CaCu4In [F-43m], (110) surface; DFT (PBEsol); work function 3.77 eV
monoclinic Hg3PbSe2Te2 [Cm]; DFT (PBEsol); volume 31.6 Å³ per atom
orthorhombic In5MgY6(100) [Cmmm], top layer In5MgY6, then In5MgY6; r2SCAN meta-GGA; outer atoms move out from slab middle (Y) 0.08 Å; outer atoms move out from slab middle (Mg) 0.20 Å
rhombohedral W9Nb(10-17) [R-3m]; r2SCAN meta-GGA; surface energy 3.66 J/m²